Computed values

Sn₃PbGe₄Si₄ in P1 | vdW-DF-C09 | unit cell volume: 316.3 Å³ | number of formula units Z: 1
Mg3ZnO4 in Pm-3m | PET-MAD-S 1.6 (machine-learned potential) | unit cell volume: 75.09 Å³ | number of formula units Z: 1 | volume per atom: 9.386 Å³
In₂NAs in P4̄m2 | SCAN | unit cell volume (4 atoms): 84.76 Å³ | volume per atom: 21.19 Å³
WSSe in Cm | r2SCAN+D3(BJ) | unit cell volume: 231.6 Å³ | number of formula units Z: 4
LaSn₂ in Cmmm | r2SCAN | unit cell volume (Z = 4): 356.5 Å³
Cd3MoN4 in Pmn21 | PBEsol | unit cell volume: 239.0 Å³ | number of atoms in the cell: 16
K₂ScInO₄ in P2/m | r2SCAN | unit cell volume: 113.4 Å³ | number of atoms in the cell: 8
HgZn₂PuO₆ in P1 | r2SCAN | unit cell volume (Z = 1): 139.5 Å³
CaAg₄Sb in F4̄3m | HSE06 | unit cell volume: 513.6 Å³ | number of atoms in the cell: 24
Pd in Fm-3m | PBE | unit cell volume: 61.76 Å³ | number of atoms in the cell: 4
Ge₃SiO₈ in P2/m | rigid-ion Morse (force field) | unit cell volume: 109.6 Å³ | number of atoms in the cell: 12
δ-WN in P6̄m2 | PET-OMAD-S (machine-learned potential) | unit cell volume: 20.21 Å³ | number of atoms in the cell: 2 | volume per atom: 10.11 Å³
SrCaRu₂O₆ in I4̄2m | PBEsol | unit cell volume: 231.8 Å³ | number of formula units Z: 2
tetragonal RbCrF₃ perovskite in I4/mcm | r2SCAN | unit cell volume: 305.0 Å³ | number of atoms in the cell: 20
anti-Ruddlesden-Popper Sr4Sb2O in I4/mmm | MACE-MPA-0 (machine-learned potential) | unit cell volume: 433.5 Å³ | number of atoms in the cell: 14
LuI2 in Fm-3m | PBEsol | unit cell volume: 393.6 Å³ | number of formula units Z: 4
Fe₃Co₂As₄ in Cm | r2SCAN | unit cell volume: 265.5 Å³ | number of formula units Z: 2
L21 VNi₂Ga | SevenNet-0 (machine-learned potential) | unit cell volume (Z = 4): 195.2 Å³ | volume per atom: 12.20 Å³
ScTh₂PS₄ in Pbam | r2SCAN | unit cell volume (Z = 2): 357.0 Å³ | volume per atom: 22.31 Å³
triclinic Mn₄Al₁₁ | r2SCAN | unit cell volume (15 atoms): 213.3 Å³
Hf₃SnS₅Se₃ in P3m1 | rev-vdW-DF2 | unit cell volume (Z = 1): 281.6 Å³
Cr₄Co₂CAs in P3̄m1 | PET-OMat-S (machine-learned potential) | unit cell volume: 90.00 Å³ | number of atoms in the cell: 8
Co₂TaAl in Fm3̄m | r2SCAN | unit cell volume: 207.0 Å³ | number of formula units Z: 4
Ti₃Nb₃Si₄ in Amm2 | PBEsol | unit cell volume (Z = 2): 303.8 Å³ | volume per atom: 15.19 Å³
La₂Ag₂ZnCd in P3̄m1 | r2SCAN | unit cell volume (12 atoms): 294.5 Å³
Mg₂Cu₃Ag in R3̄m | LDA | unit cell volume (hexagonal axes, Z = 3): 261.9 Å³
LaNi₂P₂ in I4/mmm | r2SCAN | unit cell volume (10 atoms): 160.3 Å³
murdochite-type Ni₆MnO₈ in Fm3̄m | PBE (remark: not the ground state) | unit cell volume (Z = 4): 591.5 Å³ | volume per atom: 9.858 Å³
CH₆F₆N₃As in R3̄m | r2SCAN+rVV10 | unit cell volume (hexagonal axes, 102 atoms): 940.9 Å³
HfSn₂GeO₈ in Cmm2 | vdW-DF2 | unit cell volume: 308.6 Å³ | number of atoms in the cell: 24 | volume per atom: 12.86 Å³
GeAsSe in Pnna | HSE06+D3 | unit cell volume (Z = 8): 576.7 Å³ | volume per atom: 24.03 Å³
Sn₃S₂Se₂Te₂ in P3m1 | BEEF-vdW | unit cell volume (Z = 1): 271.0 Å³